DFT results

At the r2SCAN+rVV10 level, corundum-type Lu$_{2}$S$_{3}$ shows a conventional cell volume (hexagonal axes, 30 atoms) of 702.6 Å³.
According to LDA, InAl2NP2 (I-4m2) has a conventional cell volume of 208.0 Å³ and a number of formula units Z of 2.
According to LDA, SrNi3Rh3As4 (P-6m2) has a conventional cell volume of 156.8 Å³ and a number of atoms in the cell of 11.
At the r²SCAN level, TiSi2-type TiGe$_{2}$ shows a conventional cell volume (24 atoms) of 379.9 Å³ and a volume per atom of 15.83 Å³.
At the GGA-PBEsol level, zinc blende PbTe shows a conventional cell volume of 372.0 Å³ and a number of formula units Z of 4.
According to GFN1-xTB (tight binding), PbSi$_{9}$ (R3m, no. 160) has a conventional cell volume (hexagonal axes, 30 atoms) of 709.7 Å³.
At the r²SCAN level, MgGd (P4/mmm, no. 123) shows a conventional cell volume (2 atoms) of 56.52 Å³ and a volume per atom of 28.26 Å³.
According to r²SCAN, ZnNb$_{4}$GeC$_{2}$ (P-6m2, no. 187) has a conventional cell volume (Z = 1) of 115.7 Å³.
According to r2SCAN+D3(BJ), 2H-NbS$_{2}$ (P6$_{3}$/mmc, no. 194) has a conventional cell volume of 115.0 Å³, a number of formula units Z of 2 and a volume per atom of 19.16 Å³.
At the CHGNet 0.3.0 (machine-learned potential) level, half-Heusler ZnLiAs (F-43m, no. 216) shows a conventional cell volume (12 atoms) of 213.6 Å³.
According to GGA-PBE, La$_{3}$BaAs$_{3}$S (P-6m2, no. 187) has a conventional cell volume (Z = 1) of 282.4 Å³ and a volume per atom of 35.29 Å³.
According to r2SCAN+D3(BJ), Sc$_{3}$YO$_{8}$ (Cm, no. 8) has a conventional cell volume (Z = 2) of 265.0 Å³ and a volume per atom of 11.04 Å³.
According to LDA, AgLi (R-3m, no. 166) has a conventional cell volume (hexagonal axes) of 84.95 Å³ and a number of atoms in the cell of 6.
At the optB86b-vdW level, ZrPS (P4/nmm) shows a conventional cell volume of 101.1 Å³, a number of formula units Z of 2 and a volume per atom of 16.84 Å³.
At the HSE06 level, AlPdO$_{2}$ (R-3m, no. 166) shows a conventional cell volume (hexagonal axes, 12 atoms) of 123.8 Å³.
At the GGA-PBEsol level, Cu3InSn3Bi (Pmm2) shows a conventional cell volume (8 atoms) of 175.8 Å³ and a volume per atom of 21.97 Å³.